Within r2SCAN+SOC, electron carriers in KAuF6 [#166] is found to have a maximum power factor per unit relaxation time (PF/τ) at room temperature of 32 ×10¹⁰ W/(m K² s), a maximum power factor per unit relaxation time (PF/τ) at 600 K of 38 ×10¹⁰ W/(m K² s) and a maximum power factor per unit relaxation time (PF/τ) at 900 K of 36 ×10¹⁰ W/(m K² s). Sc6Zn2Al [Immm] was studied in r2SCAN meta-GGA, where its mean Sc Bader volume equals 16.3 Å3, its mean Zn Bader volume equals 27.9 Å3 and its mean Al Bader volume equals 39.0 Å3. Within r2SCAN meta-GGA, WPt2 [#139] is found to have an asymmetry parameter η of the W EFG tensor of 0.00. Within r2SCAN meta-GGA, NiPdZn2 [#225] is found to have a volume-normalised absorption cross-section of a small spherical particle in water over 400–700 nm of 22 μm²/μm³ and a volume-normalised absorption cross-section of a small spherical particle in water over 700–1350 nm of 6.1 μm²/μm³.